| compound | symmetry | functional | result |
|---|---|---|---|
| Pd4Al3 | R-3 | r²SCAN | hull distance 51 meV/atom; cohesive energy 4.72 eV atom⁻¹; density of states at the Fermi energy 0.35 per eV per atom; bare Sommerfeld coefficient 5.88 mJ/(mol K²); density 8.40 g cm⁻³ |
| Pt₂CrAl | I4/mmm | r²SCAN | hull distance 25 meV/atom; cohesive energy 5.38 eV atom⁻¹; density of states at the Fermi energy 0.31 per eV per atom; bare Sommerfeld coefficient 2.96 mJ/(mol K²); density 13.43 g cm⁻³; SOC-corrected formation energy -0.747 eV atom⁻¹ |